Simulation summary

We ran r2SCAN+rVV10 on AlAs(110)/Lu2Ti2O7(110) and found that its interfacial work of separation is 0.72 J/m2, its closest atomic contact across the interface is 1.74 Å and its interface dipole barrier is 0.14 eV.